At the r2SCAN + spin-orbit coupling level, W2Co9Ni (P4/mmm) shows a μ_orb of Ni (spins ∥ c) of 0.049 Bohr magnetons and a μ_orb of Ni (spins ∥ a) of 0.049 Bohr magnetons. According to r2SCAN + spin-orbit coupling, In2VTi3 (P-3m1) has a μ_orb of V (spins ∥ c) of -0.023 Bohr magnetons and a μ_orb of V (spins ∥ a) of -0.024 Bohr magnetons. At the r2SCAN + spin-orbit coupling level, PtIrCoTa (Pmmm) shows a Ta orbital magnetic moment (spin quantization axis along b) of -0.001 Bohr magnetons and a Co orbital magnetic moment (spin quantization axis along b) of 0.077 Bohr magnetons. According to r2SCAN + spin-orbit coupling, BaLa2FeS5 (I4/mcm) has a μ_orb of Fe (spins ∥ c) of 0.061 Bohr magnetons and a m_orb(Fe) for M ∥ [110] of 0.054 Bohr magnetons. At the r2SCAN + spin-orbit coupling level, Cu3Ag4BaF12 (Im-3) shows a μ_orb of Ag (spins ∥ a) of 0.006 Bohr magnetons and a μ_orb of Cu (spins ∥ a) of 0.048 Bohr magnetons. According to r2SCAN + spin-orbit coupling, Ni3Co4 (P6_3/m) has a μ_orb of Ni (spins ∥ c) of 0.042 Bohr magnetons and a μ_orb of Ni (spins ∥ a) of 0.042 Bohr magnetons. According to r2SCAN + spin-orbit coupling, FeMoTa2 (P4/mmm) has a μ_orb of Fe (spins ∥ c) of 0.050 Bohr magnetons and a μ_orb of Fe (spins ∥ a) of 0.044 Bohr magnetons. At the r2SCAN + spin-orbit coupling level, AuCo2Hf3 (P4/mmm) shows a μ_orb of Co (spins ∥ c) of 0.073 Bohr magnetons and a μ_orb of Co (spins ∥ a) of 0.072 Bohr magnetons. At the r2SCAN + spin-orbit coupling level, CaSc2Co9 (R-3m) shows a μ_orb of Ca (spins ∥ a) of -0.002 Bohr magnetons. At the r2SCAN + spin-orbit coupling level, CoY2Ge2 (C2/m) shows a Co orbital magnetic moment (spin quantization axis along b) of 0.067 Bohr magnetons. According to r2SCAN + spin-orbit coupling, VCrO4 (P2_1) has an orbital moment of Cr with magnetisation in the [−0.42 0 1] direction of -0.026 Bohr magnetons, an orbital moment of V with magnetisation in the [−0.42 0 1] direction of -0.004 Bohr magnetons, a Cr orbital magnetic moment (spin quantization axis along b) of -0.026 Bohr magnetons and a V orbital magnetic moment (spin quantization axis along b) of -0.003 Bohr magnetons. According to r2SCAN + spin-orbit coupling, FeMgSc3 (Pmma) has a Fe orbital magnetic moment (spin quantization axis along b) of 0.048 Bohr magnetons.